First-principles data

DFT-r2SCAN gives BaAg2SiS3Se (Cmm2) a conventional cell volume of 764.0 Å³, a number of formula units Z of 4 and a volume per atom of 23.87 Å³.